Simulation summary

Formula  Symmetry  Case  Method  Remark  Result  observed
RuSi2  Cmce  -  DFT (r2SCAN)  -  energy of formation -0.57 eV per atom  RuSi2 (phase not stated): formation enthalpy = -16 kcal/mol (298 K)
amorphous Si55P23Al22 oxide  -  -  r²SCAN+rVV10  a learned potential made the glass; this method failed its lab check; its conductivities tend to be low  Allen-Feldman thermal conductivity (600 K) 0.971 W/(m K)  -
La6BiSe5  #12  -  r²SCAN+rVV10  -  band centre from the Fermi level (filled shells, Bi 6p) -2.38 eV; electrons per atom (filled shells, Se 4p) 4.5; band centre from the Fermi level (filled shells, Se 4p) -4.41 eV  -
CuAsF6  #163  -  r²SCAN shifted to the HSE06 gap  -  computed onset above band gap 0.04 eV; onset of direct absorption at 10 per μm 2.27 eV; direct absorption at 589 nm 8.8 per μm; efficiency of an ideal solar cell 0.5 μm thick by direct absorption 29.4 %  -
Y2NbC2  C2/c  -  DFT (r2SCAN)  -  bulk modulus 118 GPa  -
ZnP2S6  #15  S-on-Zn antisite defect (S(Zn))  hybrid DFT (HSE06)  -  transition level above valence band (0/-1) 1.98 eV; transition level below conduction band (0/-1) 1.06 eV; transition level above valence band (-1/-2) 2.24 eV; transition level below conduction band (-1/-2) 0.80 eV  -
TiFe4Ir  #216  uniaxially strained by +2.4% along [001], zero transverse strain  DFT (PBEsol)  -  energy relative to the unstrained cell 6.403 meV/atom; uniaxial stress, positive in tension 7.359 GPa  -
GeO2(100) [P42/mnm] on a SrO2(001) [I4/mmm] substrate  -  -  r²SCAN+rVV10 with HSE06 band edges  -  valence offset (film less substrate) -2.87 eV; conduction offset (film less substrate) -3.82 eV  -
alpha-quartz SiO2  -  F replacing O next to As replacing Si (F(O)–As(Si))  PBE0  -  transition level above valence band (+2/0) 2.17 eV; transition level above valence band (0/-2) 7.36 eV  -
Ba2Nb15O32  #148  -  DFT (r2SCAN)  -  hydrostatic bulk modulus 135 GPa  -
CuCoV4O12  #1  -  hybrid DFT (HSE06)  -  sizes of the largest moments within atomic spheres (Co) 2.58 μB; sizes of the largest moments within atomic spheres (Cu) 0.78 μB  -
La3GaBr3  #221  -  r²SCAN+rVV10  -  interband ε2 (3 eV) 3.8; interband ε2 (5 eV) 3.6  -
AuSb2Xe2F12  #2  -  r²SCAN+rVV10  -  bulk over shear modulus 1.87; longitudinal sound speed 2.35 km/s; transverse sound speed 1.31 km/s; mean sound speed 1.46 km/s; Debye temperature 167 K; minimum lattice thermal conductivity 0.41 W/(m K)  -
Y4ZnIn  P4/mmm  -  DFT (r2SCAN)  -  mean interband ε2 from 800 to 2500 nm 29  -
amorphous Zr60B40  -  -  DFT (r2SCAN)  a learned potential made the glass  density 6.033 g/cm³; formation energy -0.329 eV/atom  -
ZnSe(100) [F-43m] covered by ThN(100) [Fm-3m]  -  -  r²SCAN+rVV10 with HSE06 band edges  this method failed a lab check: a barrier's change between two metals on one substrate  electron barrier 0.381 eV; hole barrier 1.96 eV  -
Dy3GaS6  #36  -  DFT (r2SCAN)  -  elastic constant (C11) 144 GPa; elastic constant (C12) 38.8 GPa; elastic constant (C13) 45.0 GPa; elastic constant (C22) 119 GPa; elastic constant (C23) 36.3 GPa; elastic constant (C33) 144 GPa  -
Y2Se2S  #12  -  r²SCAN+rVV10  -  electron density of states mass 0.90 m_e; effective density of conduction states at 300 K 2.1e+19 per cm³; distance to the next conduction band 0.33 eV; hole mass 1.6 m_e; hole density of states mass 4.5 m_e; effective density of valence states at 300 K 2.4e+20 per cm³  -
(010) RbLi6(BO3)2F surface  #62  Li-terminated, with O beneath, from the bulk band edges  DFT (r2SCAN)  -  surface electron affinity 0.09 eV  -
Ga4NAs2Bi  R3m  -  DFT (PBEsol)  -  energy of formation 0.01 eV per atom  -
Sr7Pd2Ag2  Imm2  neutral Sr vacancy (next to 3 Ag and 2 Pd), 33-atom cell, from the pure elements  WC  doubtful: it includes the strain energy of another functional's geometry  defect formation energy 1.92 eV  -
NbNi5Pd3  #44  lattice fixed to that of NbPd3Au5  PBEsol+DMFT  -  largest lasting moment of a d shell in the paramagnet 0.782 μB; largest instantaneous moment of a d shell 1.805 μB  -
PbSbF7  #2  -  r²SCAN+rVV10  -  field gradient Vzz (Pb) -25.8 ×10²¹ V/m²; field gradient's asymmetry (Pb) 0.91; field gradient Vzz (Sb) 2.02 ×10²¹ V/m²; field gradient's asymmetry (Sb) 0.16; quadrupole coupling size (Sb) 26.6 MHz; highest NQR line (Sb) 7.93 MHz  -
Ga4PNSb2  #38  -  DFT (r2SCAN)  -  lowest optical phonon at the zone centre (negative if imaginary) 48.21 cm⁻¹  -